First-principles data

* PMCA Cu2Se4SnZn: rev-vdW-DF2 unit-cell volume (8 atoms) 188.2 Å³